Simulation summary

Task: estimate the r²SCAN+D3(BJ) result for MgBiSbF12 (space group P1) ((001)-plane biaxial strain: +3%).
Answer: lowest zone-center optical phonon frequency (negative if imaginary) 70.04 1/cm

Task: estimate the DFT-PBEsol result for RbGaP (space group C2/m).
Answer: lowest zone-center optical phonon frequency (negative if imaginary) 65.52 1/cm

Task: estimate the DFT-PBEsol result for BaAs2 (space group P2_1/m).
Answer: lowest zone-center optical phonon frequency (negative if imaginary) 58.38 1/cm

Task: estimate the DFT-PBEsol result for Cs3Cd2Cl7 (space group I4/mmm).
Answer: lowest zone-center optical phonon frequency (negative if imaginary) 27.42 1/cm, average electronic part of the relative permittivity 3.217, n_∞ (orientational average) 1.794 and optical anisotropy Δn (n_e − n_o) -0.028

Q: What does hybrid DFT (HSE06) give for BiInF4 (space group C2/c)?
A: The lowest zone-center optical phonon frequency (negative if imaginary) is -92.73 1/cm.

Task: estimate the hybrid DFT (HSE06) result for TaVGa (space group Imma) ((100)-plane biaxial strain: +1%).
Answer: lowest zone-center optical phonon frequency (negative if imaginary) 106.3 1/cm

Task: estimate the DFT-PBEsol result for Pt3Ag2 (space group P-3m1).
Answer: lowest zone-center optical phonon frequency (negative if imaginary) 33.21 1/cm

Task: estimate the r²SCAN+D3(BJ) result for ZrSe2 (space group R3m).
Answer: lowest zone-center optical phonon frequency (negative if imaginary) 80.72 1/cm

Task: estimate the optB88-vdW result for chalcopyrite CuGaSe2 (space group I-42d) (+1% biaxial strain in the (100) plane).
Answer: lowest zone-center optical phonon frequency (negative if imaginary) 52.04 1/cm

Task: estimate the DFT-PBEsol result for BaAg2Si2 (space group I4/mmm) (+2% biaxial (110) strain at constant perpendicular cell length).
Answer: lowest zone-center optical phonon frequency (negative if imaginary) 65.37 1/cm

Q: What does SevenNet-0+D3(BJ) (machine-learned potential) give for GaCl3 (space group P-1)?
A: The lowest zone-center optical phonon frequency (negative if imaginary) is 36.57 1/cm.

Q: What does hybrid DFT (HSE06) give for A15 V3Pt ((001)-plane biaxial strain: +1.6%)?
A: The lowest zone-center optical phonon frequency (negative if imaginary) is 109.8 1/cm.

Task: estimate the DFT-PBEsol result for Si2SnGe (space group Cc) (under uniaxial strain of +2% in the [001] direction, other dimensions fixed).
Answer: lowest zone-center optical phonon frequency (negative if imaginary) 71.08 1/cm

Q: What does DFT (r2SCAN) give for NaLuSe2 (space group R-3m)?
A: The lowest zone-center optical phonon frequency (negative if imaginary) is 109.9 1/cm.

Task: estimate the PET-OMat-S (machine-learned potential) result for Y2SiSe (space group P4/mmm).
Answer: lowest zone-center optical phonon frequency (negative if imaginary) 91.30 1/cm

Task: estimate the hybrid DFT (HSE06) result for Mn2Hf2CSi2 (space group I4/mmm) (remark: doubtful).
Answer: lowest zone-center optical phonon frequency (negative if imaginary) 98.50 1/cm

Task: estimate the DFT-PBEsol result for Cu2CdGeSe3Te (space group Cm).
Answer: lowest zone-center optical phonon frequency (negative if imaginary) 43.32 1/cm

Q: What does DFT (r2SCAN) give for MoCo2 (space group Cmcm)?
A: The lowest zone-center optical phonon frequency (negative if imaginary) is 123.6 1/cm.

Task: estimate the PET-OMat-S (machine-learned potential) result for LaCuSi (space group P6_3/mmc) (-1.5% strain applied along the [11-20] axis).
Answer: lowest zone-center optical phonon frequency (negative if imaginary) 76.13 1/cm

Task: estimate the DFT-PBEsol result for BaSrSe2O6 (space group R-3) (+0.5% strain applied along the [1-100] axis).
Answer: lowest zone-center optical phonon frequency (negative if imaginary) 74.33 1/cm, average electronic part of the relative permittivity 3.303 and n_∞ (orientational average) 1.817

Q: What does DFT-PBEsol give for W2Ru3Ir3 (space group P-6m2)?
A: The lowest zone-center optical phonon frequency (negative if imaginary) is 113.8 1/cm, the basal-plane resistivity due to electron-phonon scattering at room temperature is 10.96 μΩ-cm, the phonon resistivity ρ_ph parallel to c at room temperature is 10.63 μΩ-cm, the EPC constant λ is 0.234 and the electron MFP at room temperature is 13.78 nm.

Q: What does DFT-PBEsol give for CaSn2 (space group P-3m1) (under uniaxial strain of +4.5% in the [11-20] direction, other dimensions fixed)?
A: The lowest zone-center optical phonon frequency (negative if imaginary) is 113.6 1/cm.

Q: What does PET-OMat-S (machine-learned potential) give for TiAs2 (titanium diarsenide) (space group P6_422)?
A: The lowest zone-center optical phonon frequency (negative if imaginary) is 90.01 1/cm.

Task: estimate the DFT (r2SCAN) result for Sr2LaTaSe6 (space group R-3).
Answer: lowest zone-center optical phonon frequency (negative if imaginary) 38.51 1/cm

Q: What does DFT-PBEsol give for TiMoN (space group P31m)?
A: The lowest zone-center optical phonon frequency (negative if imaginary) is 167.7 1/cm, the basal-plane resistivity due to electron-phonon scattering at room temperature is 54.32 μΩ-cm, the phonon resistivity ρ_ph parallel to c at room temperature is 30.43 μΩ-cm, the EPC constant λ is 0.396 and the electron MFP at room temperature is 4.014 nm.

Task: estimate the vdW-DF-C09 result for GaSBr (space group C2/m).
Answer: lowest zone-center optical phonon frequency (negative if imaginary) 43.49 1/cm

Task: estimate the hybrid DFT (HSE06) result for Ti3AuAl2 (space group P4/mmm).
Answer: lowest zone-center optical phonon frequency (negative if imaginary) 88.93 1/cm

Task: estimate the PET-OMAD-S (machine-learned potential) result for MgCu6In (space group P-6m2).
Answer: lowest zone-center optical phonon frequency (negative if imaginary) 77.11 1/cm

Q: What does DFT (r2SCAN) give for SrGa2O4 (space group C2)?
A: The lowest zone-center optical phonon frequency (negative if imaginary) is 59.72 1/cm, the average electronic part of the relative permittivity is 3.171 and the n_∞ (orientational average) is 1.781.

Q: What does PET-OMat-S (machine-learned potential) give for Cs2CdO2 (space group I4/mmm)?
A: The lowest zone-center optical phonon frequency (negative if imaginary) is 50.63 1/cm.

Q: What does DFT-PBEsol give for Ta2TiNb3 (space group R-3m) (in the Ta2Nb3V lattice)?
A: The lowest zone-center optical phonon frequency (negative if imaginary) is 127.7 1/cm.

Task: estimate the DFT-PBEsol result for HfZrTi2Ni4Ge4 (space group Pm).
Answer: lowest zone-center optical phonon frequency (negative if imaginary) 111.7 1/cm